DFT results

Task: estimate the PBEsol+DMFT result for rhombohedral TiCo$_{3}$ in #166 (same cell size and shape as WCo$_{3}$).
Answer: Sommerfeld coefficient 24.568 mJ/(mol K²)

Task: estimate the PBEsol+DMFT result for a (001) slab of tetragonal NiBi$_{2}$O$_{6}$ in #136 (14.7-Å-thick slab).
Answer: Sommerfeld coefficient 20.988 mJ/(mol K²)